DFT results

Br6InNaNp (#163) by r2SCAN+U → net magnetic moment 0.00 μB per formula unit
BGaNb4 (#63) by r2SCAN → net magnetic moment 0.00 μB per formula unit
BiCl3 (#62) by r2SCAN+rVV10 → net magnetic moment 0.00 μB per formula unit
BaTe2O6 (Cmcm) by r2SCAN → net magnetic moment 0.00 μB per formula unit
O4TaTi (#119) by PBEsol → net magnetic moment 0.77 μB per formula unit
YRuSi2 (Cmcm) by r2SCAN → net magnetic moment 0.00 μB per formula unit
FePd13 (#12) by r2SCAN → net magnetic moment 7.97 μB per formula unit
Mn2SeTe (#187) by PBEsol (remark: not the ground state) → net magnetic moment 7.67 μB per formula unit
MoSe2 (#205) by r2SCAN (remark: another spin order may be lower) → net magnetic moment 2.03 μB per formula unit
Ca2Ni4Zn13 (#160) by r2SCAN → net magnetic moment 0.00 μB per formula unit
AgHF2 (P4/mmm) by r2SCAN+D4 → net magnetic moment 0.00 μB per formula unit
CdCs2GeS4 (#5) by PBE → net magnetic moment 0.00 μB per formula unit
MoN5Zr3 (#2) by HSE06 → net magnetic moment 0.00 μB per formula unit
ClLa2O4Sm (#123) by PBEsol+U (remark: another spin order may be lower) → net magnetic moment 5.04 μB per formula unit
LuPtTb2 (#62) by r2SCAN (remark: 4f moments left out; the magnetic order is undecided) → net magnetic moment 1.0 μB per formula unit
B2Co5Y3 (#127) by r2SCAN → net magnetic moment 0.00 μB per formula unit
Ca16Sn15AsO48 (P-1) by r2SCANh (remark: the magnetic order is undecided) → net magnetic moment 1.00 μB per formula unit
S2Ta3 (#39) by r2SCAN+rVV10 → net magnetic moment 0.00 μB per formula unit
Hf4CN3 (P4/mmm) by r2SCAN → net magnetic moment 0.00 μB per formula unit
RbYHf2O6 (P21/c) by r2SCAN → net magnetic moment 0.00 μB per formula unit
IrRu (#221) by revPBE (remark: another spin order may be lower) → net magnetic moment 1.38 μB per formula unit
NNaSr (#129) by r2SCAN → net magnetic moment 0.00 μB per formula unit
EuZn2GaSi (I4mm) by HSE06 (remark: another spin order may be lower) → net magnetic moment 7.05 μB per formula unit
PtSiSr (#198) by PBE → net magnetic moment 0.00 μB per formula unit
GaY (#63) by PBE0 → net magnetic moment 0.00 μB per formula unit
Cr6Na4O12Tl (#2) by PBE+U (remark: another spin order may be lower) → net magnetic moment 17.09 μB per formula unit
Ga2MnRh3 (#10) by HSE12s (remark: another spin order may be lower) → net magnetic moment 4.88 μB per formula unit
H2HfZr (#47) by r2SCAN → net magnetic moment 0.00 μB per formula unit
KO2Sc (#166) by r2SCAN → net magnetic moment 0.00 μB per formula unit
FH2Pr (#139) by r2SCAN (remark: 4f moments left out) → net magnetic moment 0.00 μB per formula unit
Cu2GeS2Te (#8) by HSE06 → net magnetic moment 0.00 μB per formula unit
BeGe2Li4Zn (#160) by r2SCAN → net magnetic moment 0.00 μB per formula unit